r2SCAN+U predicts that Ca1 Mn2 O4 Sr1 in R-3m, no. 166 has a unit cell volume (hexagonal axes) of 312.7 Å³ and a number of formula units Z of 3.

r2SCAN+rVV10 predicts that In5 Pt1 Tb1 in P4/mmm, no. 123 has a unit cell volume of 160.6 Å³ and a number of atoms in the cell of 7.

OFR2 gives rutile manganese(II) fluoride in P42/mnm, no. 136 a unit cell volume (Z = 2) of 76.80 Å³ and a volume per atom of 12.80 Å³.

HISS predicts that Al3 Ir4 Sn3 in P2/m, no. 10 has a unit cell volume (10 atoms) of 171.5 Å³.

PBEsol predicts that Ba1 In2 Te4 in I422, no. 97 has a unit cell volume of 505.2 Å³ and a number of formula units Z of 2.

r2SCAN+rVV10 gives boron oxyfluoride in Cmc21, no. 36 a unit cell volume of 117.4 Å³ and a number of formula units Z of 4.

SCAN predicts that gamma-silicon nitride has a unit cell volume (56 atoms) of 460.5 Å³.

LAK gives P4 Si3 in I-42m, no. 121 a unit cell volume (14 atoms) of 274.7 Å³.

HSE06 predicts that Ti3FeTe6 in R-3 has a unit cell volume (hexagonal axes, 30 atoms) of 698.6 Å³ and a volume per atom of 23.29 Å³.

r2SCAN+rVV10 predicts that NaTa3N4 in P63/mmc has a unit cell volume of 178.1 Å³ and a number of formula units Z of 2.

GAM gives B1 indium monoselenide a unit cell volume (Z = 4) of 229.3 Å³.

PBEsol gives Al4 As2 Ga1 Sb3 in I-4m2, no. 119 a unit cell volume of 532.8 Å³ and a number of atoms in the cell of 20.